DFT results

According to r2SCAN+SOC, CB electrons in YAgZnF<sub>6</sub> in No. 163 has a peak thermoelectric power factor per relaxation time at 300 K of 3.0 ×10¹⁰ W/(m K² s).
At the r2SCAN+rVV10 level, NaLiScCl<sub>5</sub> in No. 15 shows an electron band mass of 3.20 mₑ.